First-principles data

Crystal & Space group & Method & Result \\
\hline
AlGa$_2$Mo$_{12}$Si & Pmmm & r2SCAN meta-GGA & d$_{NN}$(Mo–Mo) 2.44 angstrom; shortest Mo–Si bond length 2.73 angstrom; shortest Mo–Al bond length 2.75 angstrom; shortest Mo–Ga bond length 2.75 angstrom \\
Sr2WN3 & C2/c & r2SCAN meta-GGA & shortest W–N bond length 1.85 angstrom; shortest Sr–N bond length 2.60 angstrom \\